| formula | space group | method | result |
|---|---|---|---|
| ordered Mg₀.₅Zn₀.₅O | R3m, No. 160 | DFT-PBEsol | unit cell volume (hexagonal axes) 142.3 Å³; number of atoms in the cell 12 |
| Li₂SiTe₄Zn | P1, No. 1 | SevenNet-0 (machine-learned potential) | unit cell volume (Z = 2) 463.1 Å³ |
| As₃Ga₄Sb | P4̄3m, No. 215 | DFT-PBE | volume of the conventional unit cell 202.1 Å³; number of formula units Z 1 |
| CaLaNi | Pnma, No. 62 | DFT-r2SCAN | unit cell volume (Z = 4) 355.6 Å³; volume per atom 29.63 Å³ |
| Ga₂Li₂Se₃Te | C2, No. 5 | DFT-r2SCAN | unit cell volume (16 atoms) 398.3 Å³ |
| Cr₅V₃ | P4/mmm, No. 123 | SevenNet-0 (machine-learned potential) | cell volume 96.22 Å³; number of formula units Z 1; volume per atom 12.03 Å³ |
| AuIn₂SbSn₂ | R3̄m, No. 166 | DFT-r2SCAN | volume of the unit cell (hexagonal axes, 18 atoms) 463.4 Å³; volume per atom 25.74 Å³ |
| SnHfSe4 | Cmmm | MACE-MPA-0 (machine-learned potential) | unit-cell volume 324.9 Å³; number of formula units Z 2 |
| VPt3 | Pmmn | DFT-r2SCAN | unit cell volume 117.4 Å³; number of formula units Z 2; volume per atom 14.68 Å³ |
| Be₂Hf | P6/mmm, No. 191 | DFT-HSE06 | cell volume V 39.33 Å³; number of formula units Z 1 |
| rock salt barium telluride | Fm3̄m, No. 225 | DFT (LDA) | unit-cell volume 324.9 Å³; number of formula units Z 4 |
| bcc tungsten | - | DFT-r2SCAN | unit cell volume 31.94 Å³; number of atoms in the cell 2 |